* CuCd (Pm-3m, No. 221): r2SCAN unit-cell volume 31.32 Å³, number of formula units Z 1, volume per atom 15.66 Å³
* LuAu2 (I4/mmm): PBE+D3 unit cell volume (Z = 2) 117.1 Å³, volume per atom 19.51 Å³
* In4PAs2Sb (P-4m2, No. 115): optB88-vdW volume of the unit cell 242.2 Å³, number of formula units Z 1
* SnSi2Ge3 (C222): PBEsol volume of the unit cell (Z = 4) 565.0 Å³
* beta-Sn: r2SCAN conventional cell volume 110.3 Å³, number of atoms in the cell 4
* BaSrO4 (Pmmm, No. 47): PBEsol unit cell volume 98.98 Å³, number of formula units Z 1
* hexagonal MnCoGe (P63/mmc): r2SCAN unit-cell volume 76.28 Å³, number of formula units Z 2, volume per atom 12.71 Å³
* GaBN2 (P-4m2): r2SCAN cell volume 33.57 Å³, number of formula units Z 1, volume per atom 8.393 Å³
* W2MoS8O (Cmmm, No. 65): PET-OMAD-S (machine-learned potential) cell volume V 620.8 Å³, number of formula units Z 2
* In2AlN2P (Cm, No. 8): LDA cell volume (Z = 4) 394.3 Å³
* Pd2HfIn (Fm-3m): r2SCAN conventional cell volume 280.5 Å³, number of atoms in the cell 16
* LaPdZn6 (P4/mmm): r2SCAN volume of the unit cell 147.3 Å³, number of formula units Z 1
* Li2PbO2 (P212121, No. 19): r2SCAN unit cell volume 268.8 Å³, number of atoms in the cell 20
* t-BaSnF4: PBE+D3(BJ) unit cell volume (12 atoms) 210.8 Å³
* Ca2HfZrSb4 (P2/m): HSEsol unit cell volume 217.6 Å³, number of atoms in the cell 8, volume per atom 27.20 Å³
* Ti2ReCu2 (I4/mmm, No. 139): r2SCAN unit cell volume 139.5 Å³, number of atoms in the cell 10, volume per atom 13.95 Å³
* ThOI2 (Cmcm, No. 63): r2SCAN+rVV10 conventional cell volume (16 atoms) 537.1 Å³, volume per atom 33.57 Å³
* PbBi2S4 (Pnma, No. 62): r2SCAN+rVV10 unit cell volume (Z = 4) 700.3 Å³
* orthorhombic ErMnO3: r2SCAN volume of the conventional unit cell (Z = 4) 220.6 Å³
* TiMnPb (P63/mmc, No. 194): r2SCAN+rVV10 (remark: doubtful) unit cell volume 111.4 Å³, number of atoms in the cell 6
* PdAgZnCd (F-43m, No. 216): HSE06 unit cell volume 266.1 Å³, number of atoms in the cell 16, volume per atom 16.63 Å³
* Ca2MgAs2 (Cmc21, No. 36): r2SCAN unit cell volume (Z = 4) 506.2 Å³
* Ga4O5 (R-3m, No. 166): r2SCAN cell volume (hexagonal axes) 314.8 Å³, number of atoms in the cell 27, volume per atom 11.66 Å³
* HfZrSnTe6 (P312): optB88-vdW unit cell volume (9 atoms) 298.0 Å³